DFT results

compound; symmetry; method; volume of the unit cell (hexagonal axes) [Å³]; number of formula units Z
InGa3AlSb5; R3m, No. 160; r²SCAN+rVV10+SOC; 894.6; 3